Cu2FeInSe4 (P-4m2), temperature: 300 | Boltzmann equation in r²SCAN | average frequency-normalised phonon broadening at room temperature at the r2SCAN level: 2.6 % | relative coherence contribution to the lattice thermal conductivity at room temperature (BTE, r2SCAN): 1.45 %